Simulation summary

* (100) Ag3PS4 surface in Pmn2_1, top layer AgS, then AgPS2: r2SCAN S surface-atom displacement along the outward normal, referenced to the slab center 0.05 Å, Ag surface-atom displacement along the outward normal, referenced to the slab center -0.53 Å
* (111) rock-salt PbTe surface in Fm-3m, top layer half a layer of Pb, then Te: r2SCAN+rVV10 Pb surface-atom displacement along the outward normal, referenced to the slab center -0.41 Å
* (100) Nb3Al2C surface in P4_132, top layer half a layer of NbC, then Al: r2SCAN Nb surface-atom displacement along the outward normal, referenced to the slab center -0.29 Å, C surface-atom displacement along the outward normal, referenced to the slab center -0.86 Å
* (010) ZrVO4 surface in P2/c, top layer 2 O, then Zr: r2SCAN+U O surface-atom displacement along the outward normal, referenced to the slab center 0.02 Å
* (011) beta-ZnC2O4 surface, top layer O, then O and C: r2SCAN O surface-atom displacement along the outward normal, referenced to the slab center -0.01 Å
* (130) Ti2NbP surface in Cmcm, top layer P, then Nb: r2SCAN P surface-atom displacement along the outward normal, referenced to the slab center 0.00 Å
* (311) CdFe2O4 spinel ferrite surface, top layer half a layer of Fe, then 2 O: r2SCAN+U Fe surface-atom displacement along the outward normal, referenced to the slab center -0.39 Å
* (10-14) GaCr(BO3)2 surface in R-3, top layer 2 O, then GaCrB2O2: r2SCAN+U O surface-atom displacement along the outward normal, referenced to the slab center -0.03 Å